Calculated properties

formula	symmetry	system	theory	remark	result
β-Si3N4	-	Be_i diffusion, q=+2	DFT (r2SCAN)	-	Em along [0 0 1] 0.32 eV; three-dimensional diffusion barrier (upper limit) 1.18 eV
Cu	Fm-3m	H migration by the interstitial mechanism, fcc	DFT (r2SCAN)	-	energy barrier for three-dimensional migration 0.35 eV
zincblende BN	-	interstitial vanadium diffusion, q=+2, unpaired electrons: 3	RPA+ on r2SCAN's orbitals	If the spin changes on the way, to 1 unpaired electrons, the barrier in r2SCAN could be as low as 1.42 eV; If the spin changes on the way, to 1 unpaired electrons, the barrier in HSE06 could be as low as 1.44 eV; this method missed its lab check	migration barrier in all three dimensions 2.15 eV
Y2O3	Ia-3	H migration by the interstitial mechanism, bixbyite, charge +1	hybrid DFT (HSE06)	-	energy barrier for three-dimensional migration 0.94 eV